* FeVO4 in Cmmm: DFT-PBE (remark: other calculations of this phase find no net moment) magnetic moment 1.48 μB/formula unit